DFT results

r2SCAN+rVV10 predicts that C8H16LiNO [P-1] has an electrons per atom (filled shells, C 2p) of 2.9, a band centre from the valence band top (filled shells, C 2p) of -6.31 eV, an electrons per atom (filled shells, O 2p) of 4.2, a band centre from the valence band top (filled shells, O 2p) of -6.14 eV, an electrons per atom (filled shells, N 2p) of 3.2 and a band centre from the valence band top (filled shells, N 2p) of -5.41 eV.

PBEsol+SOC predicts that Ni2MnMo [I4/mmm, no. 139] has a density of states within about 0.2 eV of the Fermi level of 0.817 states/eV per atom, a largest spin moment on one atom of 2.227 μB and a largest orbital moment on one atom, in size of 0.017 μB.

r²SCAN gives ZnAgCa [C2/m, no. 12] an absorption of a small sphere in water (400 to 700 nm) of 25 μm²/μm³ and an absorption of a small sphere in water (700 to 1350 nm) of 4.9 μm²/μm³.

HSE06 with spin–orbit coupling gives mobile holes (h⁺) in AlNaK2P2 [Ibam, no. 72] a Seebeck coefficient at 600 K (doping 1e+18 per cm³) of 702 μV/K, a Seebeck coefficient at 600 K (doping 1e+19 per cm³) of 504 μV/K, a Seebeck coefficient at 600 K (doping 1e+20 per cm³) of 306 μV/K and a Seebeck coefficient at 600 K (doping 1e+21 per cm³) of 124 μV/K.

r2SCAN+rVV10 predicts that In2Te2S [I41md, no. 109] has a hydrostatic bulk modulus of 16.5 GPa.

r²SCAN gives K2Mo2O11Se2 [Pnma, no. 62] an electron density of states mass of 8.6 m_e, an effective density of conduction states at 300 K of 6.3e+20 per cm³, a distance to the next conduction band of 0.00 eV, a hole mass of 6.0 m_e, a hole density of states mass of 9.0 m_e and an effective density of valence states at 300 K of 6.8e+20 per cm³.

r²SCAN gives In2ScY [P4/mmm, no. 123] an interband ε2 (3 eV) of 13 and an interband ε2 (5 eV) of 8.1.

r2SCAN with HSE06 band edges predicts that Ta on Zn's site in ZnTa2O6 [P42/mnm] (in the growth that favours it most) has a formation energy with Fermi level at valence band top (charge +3) of -9.79 eV, a formation energy with Fermi level at valence band top (charge +2) of -6.15 eV, a formation energy with Fermi level at valence band top (charge +1) of -1.92 eV, a formation energy with Fermi level at valence band top (charge 0) of 2.23 eV and a formation energy with Fermi level at valence band top (charge -1) of 6.03 eV.

r²SCAN gives Ru2HfY [Fm-3m, no. 225] a mean Bader basin volume (Y) of 13.2 Å³, a mean Bader basin volume (Hf) of 14.1 Å³ and a mean Bader basin volume (Ru) of 22.4 Å³.

r²SCAN gives 193Ir Mössbauer spectroscopy of IrRuV2 [Immm, no. 71] an isomer shift against Ir metal (Ir) of 1.48 mm/s.

r²SCAN predicts that Zn2RhNi [Fm-3m, no. 225] has a shear modulus of 70.3 GPa, a Young's modulus of 187 GPa, a Poisson ratio of 0.33, a density of 9.72 g/cm³, a hydrostatic bulk modulus of 184 GPa and a universal anisotropy index of 1.5.

r²SCAN predicts that L12 Al3Hf(111) surface has a work function of 4.40 eV.

r²SCAN predicts that PuKO2 [R-3m, no. 166] has a mean electron mass of 7.40 electron masses.

r²SCAN predicts that NbRh6Pt2 [C2/m] has an elastic constant (C11) of 440 GPa, an elastic constant (C12) of 214 GPa, an elastic constant (C13) of 157 GPa, an elastic constant (C22) of 403 GPa, an elastic constant (C23) of 206 GPa and an elastic constant (C33) of 463 GPa.

When Fe5Lu3O12 (Ia-3d) is measured, the saturation magnetisation is 0.176 T (garnet, 298 K). r2SCAN+U predicts that LuIG (Fe5Lu3O12) has a largest atomic moment of 3.97 μB, a magnetisation of 0.25 T and a lead of parallel spins over the best other order of -188 meV per magnetic atom.

GGA-PBEsol predicts that A15 GaV3 [Pm-3n, no. 223] has a lowest optical phonon at the zone centre (negative if imaginary) of 104.9 cm⁻¹.